Simulation summary

α-tin monoselenide, bromine on the selenium site, at the allowed chemical potentials that minimize its formation energy; r²SCAN+rVV10 with HSE06 band edges; formation energy with Fermi level in mid gap: 0.26 eV
Ca6AgIn2 [P42/mnm]; r²SCAN; permittivity at 633 nm (ε1): -12; permittivity at 633 nm (ε2): 13
Sc6Zn5Al [Cmmm]; r²SCAN; formation energy: -0.42 eV/atom
ordered CdTe0.25Se0.75 [Pmm2]; r²SCAN with spin–orbit coupling (remark: The undoped crystal's own electrons and holes change the coefficient by 10 μV/K or more up to 10¹⁸ per cm³ at 900 K, and the second set's often at heavier doping and lower temperature too. Those values hang on the gap, and on giving electrons and holes the same relaxation time. r2SCAN usually makes a gap too narrow. HSE06 gives these bands a gap of 1.16 eV); undoped Seebeck coefficient (600 K): -464 μV/K; undoped Seebeck coefficient (900 K): -320 μV/K